DFT results

With r2SCAN+rVV10, we obtain for TaRh2Te6 in C2/m a density of states at the Fermi energy of 0.41 per eV per atom.
Calculations on CaMg4Cu2 in P42/mnm, #136 with r²SCAN yield a Cu quadrupolar coupling magnitude of 7.39 MHz and a highest NQR transition frequency for Cu of 3.73 MHz.
With r2SCAN+rVV10 shifted to the HSE06 gap, we obtain for Cs2NbSBr5 in I4mm, #107 a refractive index at 589 nm (E ⊥ c) of 2.18 and a real part of the refractive index for E ∥ c at 589 nm of 2.27.
With r2SCAN with independent particles and HSE06's gap, where absorption reaches 1 per μm, we obtain for ScSbTe in Pnma, #62 (gap: HSE06, wavelength: 589, thickness: 500) (remark: by direct transitions alone, 0.57 eV above the indirect gap) a photon energy at which the absorption coefficient reaches 1 μm⁻¹ of 0.78 eV.
Calculations on Mg5Rh2 in P63/mmc, #194 with r²SCAN yield a CIE 1976 lightness of 81, an a* value of 1, a color parameter b* of 4 and a CIELAB chroma C* of 4.
With r²SCAN, we obtain for Hf3ZrB4 in Pm, #6 a net magnetization of 0.00 Bohr magnetons per atom.
Calculations on Cs2NbCl2F4 in C2/m with r2SCAN+rVV10 shifted to the HSE06 gap yield a calculated energy difference ΔE (absorption onset minus band gap) of 0.09 eV, an energy at which direct absorption first reaches 10 per micrometre of 6.00 eV, an α_direct at λ = 589 nm of 0.00 per μm and a photovoltaic efficiency limit of a 0.5 μm film from direct optical transitions of 3.4 %.
With HSE06+SOC, we obtain for electrons as charge carriers in BiSiF7 in P21, #4 (remark: The electrons are so heavy that they may hop rather than move in bands, which the calculation assumes) a 300 K Seebeck coefficient when doped to 1e+18 carriers per cubic centimeter of -714 uV/K, a 300 K Seebeck coefficient when doped to 1e+19 carriers per cubic centimeter of -516 uV/K, a 300 K Seebeck coefficient when doped to 1e+20 carriers per cubic centimeter of -319 uV/K and a 300 K Seebeck coefficient when doped to 1e+21 carriers per cubic centimeter of -133 uV/K.